Computed values

[hybrid DFT (HSE06)] monoclinic La1 O12 Y7 (space group C2/c, #15), (001)-oriented surface, top layer O, then YO, O and LaY, from the bulk band edges: surface electron affinity (EA) = -0.01 eV
[hybrid DFT (HSE06)] CsNaMoO4·2H2O (space group P212121), (010) surface, ending in half a plane of O over H, half a plane of O and MoOH, from the bulk band edges: surface electron affinity (EA) = 1.58 eV
[DFT (r2SCAN)] tetragonal Ag2 Al1 Ga1 S4 (space group I-4, #82), (101)-oriented surface, top layer Ag, then S, Ag, S and Ga, from the bulk band edges: surface electron affinity (EA) = 3.85 eV
[DFT (r2SCAN)] Al2S3 (space group I41/amd), (110) surface, ending in half a plane of Al3S6 over Al, from the bulk band edges: surface electron affinity (EA) = 4.43 eV